Computed values

Calculations on a (001) slab of ordered ZnTe$_{0.2}$Se$_{0.8}$ in I$\bar{4}$m2 (top layer a half layer of Zn, then Se, Zn, Se, Zn and Te) with r²SCAN yield a surface energy of 0.57 J/m2.

Calculations on a (001) slab of Y$_{4}$CoCu$_{3}$ in Pmm2 with r²SCAN yield a surface energy of 0.93 J/m2.

Calculations on a (10$\bar{1}$1) slab of W$_{3}$BC$_{2}$ in P$\bar{6}$m2 with r²SCAN yield a surface energy of 2.96 J/m2.

Calculations on a (001) slab of Sr$_{4}$Au$_{2}$N in I4/mmm (15.7 Å film) with r²SCAN yield a surface energy of 0.42 J/m2.

Calculations on Mg2CdWO6 (0001) in R3 with r²SCAN yield a surface energy of 1.05 J/m2.

Calculations on a (010) slab of Bi$_{3}$RhZrIr$_{3}$O$_{14}$ in C2/m with r²SCAN yield a surface energy of 1.23 J/m2.

With r²SCAN, we obtain for a (001) slab of Ge$_{3}$Te$_{2}$O$_{12}$ in P2$_{1}$/c a surface energy of 1.09 J/m2.

Calculations on a (101) slab of Ta$_{5}$Rh$_{4}$Pd in P4/mmm (11.2 Å film) with GGA-PBEsol yield a surface energy of 2.88 J/m2.